First-principles data

Task: estimate the r2SCAN+U result for Ba3Ti2TaO9 in P-3m1, trigonal.
Answer: formation energy -3.40 eV per atom

Task: estimate the r2SCAN result for MoRu6Ga5 in Immm.
Answer: formation energy -0.35 eV per atom

Task: estimate the r2SCAN+rVV10 result for C28H24CoN4O10 in P-1, triclinic.
Answer: formation energy -0.23 eV per atom

Task: estimate the r2SCAN result for Cu4TiSe4 in I-42m, tetragonal.
Answer: formation energy -0.58 eV per atom